First-principles data

crystal; space group; case; functional; remark; result
amorphous Ge0.6Al0.4O1.8 on a gallium nitride substrate; -; -; dielectric-dependent PBE0; a learned potential made the glass; calculated gate dielectric bandgap 6.664 eV
tetragonal YThO3I; P4/nmm, No. 129; -; r2SCAN; -; V/N 19.7 Å^3/atom
PdPt3Al4; R3; -; r2SCAN; -; "Vzz(Pd) 1.41 ×10²¹ V/m²; η of the EFG at Pd 0.00; Pd quadrupolar coupling magnitude 22.4 MHz; max. NQR freq. (Pd) 6.73 MHz"
cubic Ca3Ni4Cu4; I-43m, No. 217; -; r2SCAN; -; "interband part of Im ε(ω) at a photon energy of 3 eV 8.6; interband part of Im ε(ω) at a photon energy of 5 eV 4.9"
tetragonal Zr5Ag; P4/mmm, No. 123; -; PBEsol; -; "lowest optical phonon frequency at Γ (imaginary shown as negative) 66.84 cm^-1; phonon-limited basal-plane resistivity at 300 K 61.62 micro-ohm cm; phonon-induced electrical resistivity in the c direction at 300 K 101.4 micro-ohm cm; electron-phonon coupling parameter 0.910; mean free path le of conduction electrons at 300 K 2.207 nm"
defect chalcopyrite CdAl2Te4; I-4, No. 82; Al vacancy (VAl), 2b site (0, 0, 0.5), under growth conditions most favorable to the defect; r²SCAN+rVV10 with HSE06 band edges; further charges may be stable; "formation energy at the VBM for charge state +3 0.98 eV; formation energy at the VBM for charge state +2 1.30 eV; formation energy at the VBM for charge state +1 1.83 eV; formation energy at the VBM for charge state 0 2.36 eV; formation energy at the VBM for charge state -1 2.93 eV; formation energy at the VBM for charge state -2 4.16 eV"
monoclinic LaP2; P2_1/c, No. 14; -; r2SCAN; -; "La 5d electron count per atom (filled states) 2.0; mean energy of the filled lanthanum 5d states measured from the valence band edge -3.04 eV; La 4f electron count per atom (filled states) 0.2; mean energy of the filled lanthanum 4f states measured from the valence band edge -1.84 eV; P 3p electron count per atom (filled states) 3.6; mean energy of the filled phosphorus 3p states measured from the valence band edge -3.00 eV"
monoclinic (H5O2)(BF4); P2_1/c, No. 14; -; r²SCAN+rVV10; -; C46 0.4 GPa
Sr3GaN3; P63/m; -; r2SCAN; -; "Fröhlich α (electrons) 0.810; polaron binding energy E_pol (electron) 41 meV; polaronic electron mass 0.27 m_0; hole Fröhlich coupling constant 2.29; hole polaron binding energy 121 meV"
tetragonal RhPdIn2; P4/mmm, No. 123; relaxed from P4/mmm polymorph 1; PBEsol; -; formation enthalpy -0.46 eV per atom
monoclinic Sr3CeTi4O12; Pm, No. 6; -; r²SCAN+U; -; V/N 12.0 Å^3/atom
orthorhombic Be4Si2O7(OH)2; Cmc2_1, No. 36; free holes; HSE06 + SOC; -; "Seebeck coefficient at 600 K and a carrier concentration of 1e+18 cm⁻³ 792 uV/K; Seebeck coefficient at 600 K and a carrier concentration of 1e+19 cm⁻³ 593 uV/K; Seebeck coefficient at 600 K and a carrier concentration of 1e+20 cm⁻³ 395 uV/K; Seebeck coefficient at 600 K and a carrier concentration of 1e+21 cm⁻³ 197 uV/K"
trigonal SrMoF6; P312, No. 149; -; PET-OMat-S (machine-learned potential); -; "modulus of rigidity (Hill average) 10.42 GPa; modulus of elasticity (Hill average) 27.66 GPa; c11 29.23 GPa; c12 19.54 GPa; c13 26.55 GPa; c33 57.11 GPa"
hexagonal Ca3ZnAl3Cd2; P-62m, No. 189; -; HSEsol; -; calculated energy gap 0.00 eV
interface of gallium antimonide with Ga0.875Al0.125Sb, coherently strained to (001)-oriented InAs; -; -; HSE06 + SOC; -; "conduction-band edge of Ga0.875Al0.125Sb above that of GaSb 0.0667 eV; valence-band edge of GaSb above that of Ga0.875Al0.125Sb 0.0562 eV; calculated band gap of GaSb 0.610 eV; calculated band gap of Ga0.875Al0.125Sb 0.733 eV"
CaZrIr2; P4/mmm; -4.5% biaxial strain in the (001) plane, other dimensions held; HSE06; without LO-TO splitting; highest Γ-point phonon frequency 291 cm^-1
monoclinic FeAu2InO6; C2/c, No. 15; -; r²SCAN+U; -; "Fe 3d electron count per atom (filled states) 5.6; mean energy of the filled iron 3d states measured from the valence band edge -6.32 eV; Au 5d electron count per atom (filled states) 8.8; mean energy of the filled gold 5d states measured from the valence band edge -4.09 eV; In 5s electron count per atom (filled states) 0.6; mean energy of the filled indium 5s states measured from the valence band edge -5.45 eV"
triclinic C13H16N4O3; P-1, No. 2; -; r²SCAN+rVV10; -; V/N 8.9 Å^3/atom
orthorhombic ScHfCr4; F222, No. 22; -; r2SCAN; -; D(EF) 1.03 per eV per atom
cubic In2O3; -; Ti–Mg complex (TiIn–MgIn); r2SCAN; -; "binding energy for (Mg_In–Ti_In)[1+] formed from Mg_In[0] + Ti_In[1+] (positive means attraction) 0.16 eV; binding energy for (Mg_In–Ti_In)[0] formed from Mg_In[1-] + Ti_In[1+] (positive means attraction) 0.43 eV"
tetragonal CuMn2GeS4; I-42m, No. 121; -; r2SCAN; -; "Vzz(Cu) 1.51 ×10²¹ V/m²; η of the EFG at Cu 0.00; Cu quadrupolar coupling magnitude 8.05 MHz; max. NQR freq. (Cu) 4.03 MHz; Vzz(Mn) -0.54 ×10²¹ V/m²; η of the EFG at Mn 0.00"
trigonal MgZnO2; P3m1, No. 156; -; r2SCAN; -; energy difference ΔE with respect to the P-6m2 phase -6.22 meV per atom
antiperovskite K3OI; -; -; LDA; -; formation enthalpy -1.64 eV per atom
hexagonal ThCoGa; P-62m, No. 189; -; r2SCAN; -; "colour parameter L* 79; a* 2; CIE 1976 b* coordinate -1; metric chroma C*ab 2"